First-principles data

Compound	Space group	Theory	Result
BiZrSe	Immm	HSE06	cell volume V 294.8 Å³; number of formula units Z 4
SrY2ThTe6	C2/m	r2SCAN+rVV10	unit cell volume (40 atoms) 1478 Å³
Sn4SiGe3	R3m	LAK	unit cell volume (hexagonal axes) 725.7 Å³; number of formula units Z 3
Sc2CoAl4Ge2	I4/mmm	PET-OMat-S (machine-learned potential)	unit cell volume (18 atoms) 308.1 Å³; volume per atom 17.12 Å³
Au5Pd3	P-6m2	r2SCAN	cell volume V 132.4 Å³; number of formula units Z 1
Ag3Co3Fe2	P4mm	PBEsol	unit cell volume (Z = 1) 105.3 Å³
NaBaNb2O6	P4/mmm	LDA	unit cell volume 129.6 Å³; number of atoms in the cell 10
Sn2Ge8S2Te7Se	Pm	PBEsol	cell volume V 504.8 Å³; number of formula units Z 1